Al5Au5La2 (#47) by r2SCAN -> hyperbolic window width 0.00 eV, avg. Im ε_inter for λ from 800 to 2500 nm 29
RhZn5 (#189) by r2SCAN -> hyperbolic window width 0.00 eV, avg. Im ε_inter for λ from 800 to 2500 nm 34
Cu4Ga3Zn2 (#12) by r2SCAN -> hyperbolic window width 0.00 eV, avg. Im ε_inter for λ from 800 to 2500 nm 40
InIr2Mg8 (#8) by r2SCAN -> hyperbolic window width 0.00 eV, avg. Im ε_inter for λ from 800 to 2500 nm 48